First-principles data

LDA gives K$_2$TeS$_2$ (Cmc2$_1$, orthorhombic) a hole mass (harmonic mean over directions) of 0.380 m_e.
r2SCAN predicts that YIrZn (Pnma, orthorhombic) has a mean interband ε2 from 800 to 2500 nm of 33.
PBE0 gives ordered Ta$_{0.25}$Nb$_{0.75}$NO (Cm, monoclinic) a computed band gap of 3.59 eV.
r²SCAN+rVV10 predicts that the (110) surface of HgZnTe2 (I-42d) (ending in Te over HgZn) has an outer atoms move out from slab middle (Te) of 0.22 Å.